{"formula": "Sc2ZnN", "sg": "Cmcm", "xc": "PET-MAD-S 1.6 (machine-learned potential)", "unit-cell volume [Å³]": 240.3, "number of atoms in the cell": 16}
{"formula": "InGaO3", "sg": "R-3", "xc": "PBEsol", "unit-cell volume (hexagonal axes, 30 atoms) [Å³]": 341.7}
{"formula": "Al3Co3CuRu", "sg": "P4mm, tetragonal", "xc": "r²SCAN", "unit-cell volume [Å³]": 98.55, "number of atoms in the cell": 8}
{"formula": "TlCuMnS2", "sg": "I-4m2", "xc": "r²SCAN", "unit-cell volume [Å³]": 205.9, "number of formula units Z": 2}